| Compound | Space group | Functional | Resistivity times mean free path along worst axis [×10⁻¹⁶ Ω m²] |
|---|---|---|---|
| tetragonal Ta4MoFe | #123 | r2SCAN | 38.4 |